Simulation summary

At the r2SCAN level, Na$_{3}$AmTa$_{4}$O$_{12}$ [No. 38] shows a states at Fermi level with spin-orbit coupling of 0.25 per eV per atom.